First-principles data

compound, space group, system, theory, remark, result
Na5CuI4 (sodium copper iodide), I4/mmm, "temperature: 300, bands: hse06, carriers: holes, doping: 19", derived from HSE06 and from r2SCAN's bands fitted to HSE06's (with spin-orbit coupling), -, calculated SOC-corrected band gap 1.76 eV
YPd2In, Fm-3m, -, r2SCAN, -, bare plasma frequency ω_pl 6.00 eV; r.m.s. Fermi speed 7.40 ×10⁵ m/s; product of electrical resistivity ρ and carrier mean free path λ 10.4 ×10⁻¹⁶ Ω m²
Ag2Se4SiSr, I222, -, r2SCAN, -, n_a 2.737; refractive index for light polarized along the b axis 2.638; n_c 2.456
Y2Ni2In intermetallic, Cmmm, -, r2SCAN, -, calculated electronic band gap 0.00 eV
CrAlGe, Fdd2, -, r2SCAN, -, DOS at the Fermi level 0.39 per eV per atom
O8PtS2Tl, C2/m, -, r2SCAN, -, b-axis hole effective mass 4.4 mₑ; hole mass along the a-axis 17 mₑ
KBOF2, P21/c, "Pr on K's site, site 4e at 0.35 0.72 0.85", r2SCAN with HSE06 band edges, further charges may be stable, zero-phonon line energy E_ZPL for capture of a hole by the defect with charge +1 5.37 eV; Franck–Condon shift for hole capture at charge +1 1.36 eV; mean phonon energy of the q → q + 1 hole-capture transition with q = +1 72 meV; Huang–Rhys factor (lower bound) for hole capture in the +1 charge state 19.0; classical hole capture barrier from the configuration coordinate diagram (initial charge +1) 2.94 eV; peak emission energy E_em for hole capture at charge +1 (if radiative) 4.01 eV
ZnNiFeF6 (zinc nickel iron fluoride), P4_2nm, -, r2SCAN+U, -, lattice vibrational free energy at 50 K 50 meV/atom; lattice vibrational free energy at 100 K 48 meV/atom; lattice vibrational free energy at 200 K 37 meV/atom; lattice vibrational free energy at 298 K 17 meV/atom; lattice vibrational free energy at 600 K -85 meV/atom; lattice vibrational free energy at 1000 K -277 meV/atom